Simulation summary

## Co₂ZnGa [I4/mmm, No. 139]
r2SCAN results
total magnetic moment: 0.00 μB per formula unit

## FeIrGa [C2/m, No. 12]
r²SCAN+rVV10 results
total magnetic moment: 3.08 μB per formula unit

## K₂(N₃)Br [R3̄m, No. 166]
HSE06 results
total magnetic moment: 0.00 μB per formula unit

## Ni₂GaAs [P2₁/c, No. 14]
r2SCAN results
total magnetic moment: 0.00 μB per formula unit

## KMgBr₃ [Pnma, No. 62]
r2SCAN results
total magnetic moment: 0.00 μB per formula unit

## TaFeCo₂ [P4/mmm, No. 123]
r2SCAN results
total magnetic moment: 6.6 μB per formula unit

## Sm3BiO6 [R-3]
r²SCAN+rVV10 results
remark: 4f moments left out
total magnetic moment: 0.00 μB per formula unit

## Cr₃O₄F₂ [P4₂/mnm, No. 136]
r²SCAN+rVV10 results
total magnetic moment: 8.00 μB per formula unit

## TaCo₃S₄ [P4̄3m, No. 215]
PBEsol+SOC results
remark: not the ground state
total magnetic moment: 5.97 μB per formula unit

## Mg₄Al₃ [P6/mmm, No. 191]
r2SCAN results
total magnetic moment: 0.00 μB per formula unit

## Ba₃As₂ (barium arsenide) [P3̄m1, No. 164]
PBE results
total magnetic moment: 0.00 μB per formula unit

## MnZn₂N₃ [Cmc2₁, No. 36]
PBEsol results
remark: not the ground state
total magnetic moment: 1.75 μB per formula unit